Calculated properties

At the DFT (r2SCAN) level, Pd4Au3Sb (space group I4/mmm) shows a palladium 4d occupation number per atom of 9.4, a palladium 4d band centre (filled states only, Fermi level at zero) of -2.80 eV, a gold 5d occupation number per atom of 9.7, a gold 5d band centre (filled states only, Fermi level at zero) of -4.23 eV, an antimony 5s occupation number per atom of 1.6 and an antimony 5s band centre (filled states only, Fermi level at zero) of -10.26 eV.

According to r2SCAN+rVV10, La3BiN (space group P6_3/mmc) (remark: the magnetic order is undecided) has a max. atomic moment of 0.05 μ_B, a spontaneous magnetization of 0.05 T and a Fermi-level spin polarization magnitude of 36 %.

At the DFT (r2SCAN) level, TaCoAu (space group I4mm) shows an average QTAIM charge of Ta of 1.37 e, an average QTAIM charge of Co of -0.34 e and an average QTAIM charge of Au of -1.02 e.

At the hybrid DFT (HSE06) level, RbN3 (space group I4/mcm) (on the lattice of KN3) shows a theoretical band gap Eg of 5.61 eV.

At the DFT (r2SCAN) level, CaLa3Pd4 (space group Im-3m) (remark: metallic, and in good metals electrons carry most of the heat) shows a bulk modulus divided by modulus of rigidity of 3.52, a longitudinal sound velocity of 3.59 km s⁻¹, a S-wave velocity VS of 1.63 km s⁻¹, a vm of 1.84 km s⁻¹, a characteristic Debye temperature Θ of 190 K and a κph,min of 0.46 W/m-K.

According to r2SCAN+U, α-Fe2O3 (space group R-3c) has a root-mean-square displacement of Fe along one axis at 298 K of 0.063 Å and a root-mean-square displacement of O along one axis at 298 K of 0.070 Å.

According to HSE06+D3, CoPS3 (space group C2/m) (remark: D3 may have made this false) has a theoretical band gap Eg of 2.76 eV.

According to r2SCAN+rVV10, LiMn3S4F2 (space group P-3m1) has a spontaneous magnetization of 0.88 T and a spin polarization of the density of states at the Fermi level of 99 %.

At the MS-B86bl level, V2WMo2 (space group R-3m) shows a DOS within ~0.2 eV of EF of 0.577 states/eV per atom.

According to r2SCAN+rVV10, CuGeSe3 (space group C2/m) has an ε2 at 0.5 eV excluding the intraband (Drude) term of 3.2, an ε2 at 0.75 eV excluding the intraband (Drude) term of 7.1, an ε2 at 1 eV excluding the intraband (Drude) term of 10, an ε2 at 1.25 eV excluding the intraband (Drude) term of 6.5, an ε2 at 1.5 eV excluding the intraband (Drude) term of 6.2 and an ε2 at 2 eV excluding the intraband (Drude) term of 7.1.

At the DFT (r2SCAN) level, Fe2Ni3Ir (space group P21/m) shows an iron 3d occupation number per atom of 6.6, an iron 3d band centre (filled states only, Fermi level at zero) of -3.45 eV, a nickel 3d occupation number per atom of 8.8, a nickel 3d band centre (filled states only, Fermi level at zero) of -2.33 eV, an iridium 5d occupation number per atom of 8.2 and an iridium 5d band centre (filled states only, Fermi level at zero) of -3.36 eV.

At the DFT (r2SCAN) level, Be2Sn2AsP3 (space group C2) (remark: signs depend on the cell's orientation) shows an optical-phonon contribution to the Pockels tensor element r61 of -0.03 pm/V, an optical-phonon contribution to the Pockels tensor element r43 of 0.30 pm/V, an optical-phonon contribution to the Pockels tensor element r41 of -0.15 pm/V, an optical-phonon contribution to the Pockels tensor element r32 of 0.43 pm/V, an optical-phonon contribution to the Pockels tensor element r12 of -0.29 pm/V and an optical-phonon contribution to the Pockels tensor element r52 of 0.27 pm/V.

According to r2SCAN+SOC, Cu3TaTe2Se2 (space group Cmm2) has a S (undoped, 900 K) of 238 μV/K.

According to r2SCAN+U, Sr2CeTi2O7 (space group I4/mmm) has a largest local spin moment inside an integration sphere of 1.00 μ_B.

At the DD-RSH-CAM+SOC level, Pb2Sn2SeSTe2 (space group Pm) (remark: doubtful: the gap is so narrow that the bands may be crossed or inverted) shows a theoretical band gap Eg of 0.10 eV.

At the DFT (r2SCAN) level, SrGe2 (space group P-3m1) shows a temperature coefficient of resistance (TCR) at 300 K of 0.36 % per K, a 77 K resistivity of 9.4 μΩ-cm, a resistivity of a 8 nm nanowire along the most favorable of the three axes at 300 K of 140 μΩ-cm, a current-weighted carrier mean free path ℓ (300 K) of 27 nm, a Drude relaxation time at 300 K of 35 fs and an electronic thermal conductivity from the Wiedemann–Franz law at 300 K of 13 W/m-K.

At the rev-vdW-DF2 level, As4Se3 (space group R-3m) (-0.75% uniaxial strain along [1-100]) shows an average volume per atom of 22.7 Å^3/atom.

According to r2SCAN with HSE06 band edges, H_i in Y2MoO3(SeO3)3 (space group P-1) has a number of unpaired spins in charge state +1 of 0.00, a number of unpaired spins in charge state 0 of 1 and a number of unpaired spins in charge state -1 of 0.00.

At the DFT (r2SCAN) level, TiTaCo2 (space group P4/mmm) shows a magnitude of the Ta quadrupole coupling constant of 385 MHz, a highest nuclear quadrupole resonance frequency of tantalum of 82.5 MHz, a Vzz at the Co nucleus of -0.12 ×10²¹ V/m², an electric field gradient asymmetry η at the cobalt nucleus of 0.00, a magnitude of the Co quadrupole coupling constant of 1.18 MHz and a highest nuclear quadrupole resonance frequency of cobalt of 0.254 MHz.

At the r2SCAN+rVV10 level, BaSrZnP2 (space group Cmc2_1) (at 300 K) shows a lattice thermal conductivity κL of 1.6 W/m-K, a kL (no isotope scattering) of 1.7 W/m-K, a κph with boundary scattering for 100 nm grains of 1.2 W/m-K, a lattice component of thermal diffusivity of 1.1 mm²/s, a CV/V of 1.48 MJ/(m³ K) and a heat-capacity-weighted anharmonic phonon linewidth as a percentage of frequency of 3.0.

According to hybrid DFT (HSE06), Tl2PaU2S6 (space group C2/m) has a theoretical band gap Eg of 1.10 eV.

According to r2SCAN+rVV10 with HSE06 band edges, the Na(110) (Im-3m)/GeO2(110) (P4_2/mnm) interface (remark: this method failed a lab check: a barrier's change between two metals on one substrate) has an electron barrier height of 1.29 eV and a hole barrier height of 2.46 eV.

At the DFT (r2SCAN) level, Na2ZnSiO4 (space group Pna2_1) shows an rms displacement u_rms of Si along [100] at T = 298 K of 0.082 Å, a r.m.s. amplitude of vibration of silicon parallel to the b axis at 298 K of 0.080 Å, a Si c-axis RMS displacement at 298 K of 0.074 Å, an rms displacement u_rms of O along [100] at T = 298 K of 0.114 Å, a r.m.s. amplitude of vibration of oxygen parallel to the b axis at 298 K of 0.117 Å and an O c-axis RMS displacement at 298 K of 0.094 Å.

At the r2SCAN+SOC level, holes in Y2Si(PO4)2(P2O7) (space group P2_12_12) shows a thermopower S with 1e+18 carriers/cm³ at 600 K of 746 μV/K, a thermopower S with 1e+19 carriers/cm³ at 600 K of 547 μV/K, a thermopower S with 1e+20 carriers/cm³ at 600 K of 349 μV/K and a thermopower S with 1e+21 carriers/cm³ at 600 K of 159 μV/K.

According to hybrid DFT (HSE06), AgIrS2 (space group R-3m) has a theoretical band gap Eg of 1.85 eV.

According to DFT (r2SCAN), BaAgF4 (space group Cmcm) has an average volume per atom of 16.9 Å^3/atom.

At the DFT (r2SCAN) level, Mg2RhIrO8 (space group Cmmm) (at 300 K) shows a lattice contribution to the thermal conductivity along a within one grain of size 100 nm of 9.4 W/m-K, a lattice thermal conductivity along the b axis within a single 100 nm grain of 6.8 W/m-K and an intragrain lattice thermal conductivity along c for a grain size of 100 nm of 27 W/m-K.

At the r2SCAN+U level, Ba2BiMnO6 (space group Fm-3m) shows a manganese 3d occupation number per atom of 4.9, a manganese 3d band centre (filled states only, Fermi level at zero) of -4.20 eV, an oxygen 2p occupation number per atom of 5.1 and an oxygen 2p band centre (filled states only, Fermi level at zero) of -2.89 eV.

According to DFT (r2SCAN), Pb4AlSb3O13 (space group R3m) has an average volume per atom of 13.5 Å^3/atom.

At the r2SCAN+rVV10 level, sulvanite-type Cu3VTe4 shows a root-mean-square displacement of Cu along one axis at 298 K of 0.117 Å, a root-mean-square displacement of V along one axis at 298 K of 0.090 Å and a root-mean-square displacement of Te along one axis at 298 K of 0.104 Å.

According to LDA+SOC, Nb4GaC2P (space group P-6m2) (at 3 GPa) has a theoretical band gap Eg of 0.00 eV.

According to r2SCAN+rVV10, Zn0.48Ge0.3Ga0.12W0.1O1.56 glass (remark: a learned potential made the glass) has a density d of 5.27 g/cm3.